Computed values

1. chalcopyrite-type NaPN2: a thermal average over PBEsol's bands (fitted to HSE06's) m*h,cond (HSE06 bands) 2.048 m_e